First-principles data

DFT-r2SCAN run on rhombohedral In4ZnSb4S (R3m) finished: ρ = 5.348 g/cm^3, mean nearest-neighbor separation = 2.699 Å, cell length a = 4.537 Å, lattice constant c = 54.53 Å, average distance from the Sb site to its 4 nearest neighbors = 2.792 Å
DFT-r2SCAN run on SrPtZn2 (Pnma) (remark: metallic, and in good metals electrons carry most of the heat) finished: ratio of bulk to shear moduli (K/G) = 2.94, longitudinal speed of sound = 3.69 km/s, transverse wave speed c_T = 1.79 km/s, average elastic wave velocity v_m = 2.01 km/s, Debye temperature θ_D = 219 K, amorphous limit of the lattice thermal conductivity = 0.54 W/m·K
r2SCAN with HSE06 band edges run on orthorhombic LaScO3 (Pnma), Zr on Sc's site (remark: further charges may be stable) finished: (1+/0) level relative to the valence band maximum = 5.17 eV, (1+/0) level's depth below the conduction band minimum = 0.67 eV
r2SCAN+rVV10 run on rhombohedral AgSb3 (R-3m) finished: interband imaginary permittivity ε″ at 0.5 eV = 103, interband imaginary permittivity ε″ at 0.75 eV = 71, interband imaginary permittivity ε″ at 1 eV = 48, interband imaginary permittivity ε″ at 1.25 eV = 40, interband imaginary permittivity ε″ at 1.5 eV = 38, interband imaginary permittivity ε″ at 2 eV = 26
DFT-PBEsol run on zeta′-SnAu5, substitutional indium on the gold site (next to 10 Au and 2 Sn), 1 in 20 (remark: doubtful) finished: average DOS within approximately ±0.4 eV of the Fermi level = 0.249 states/eV per atom
DFT-HSE06 run on alpha-Al2O3 (R-3c), C on Al's site next to Hf on Al's site (remark: C_Al–Hf_Al(-4) can rearrange into a lower defect; C_Al–Hf_Al(-4) has rearranged away from the named sites; the host may rearrange around C_Al–Hf_Al(-4); C_Al–Hf_Al(-4) may not be converged) finished: net spin magnetic moment m_s at defect charge -4 = 0 μ_B
DFT-r2SCAN run on orthorhombic Ga5Cu3La2 (Ibam) finished: R(450 nm) = 51 %, R(550 nm) = 52 %, R(633 nm) = 53 %, R(650 nm) = 52 %
DFT-r2SCAN run on K2NaTiOF5 (I4mm) finished: V/N = 14.3 Å3/atom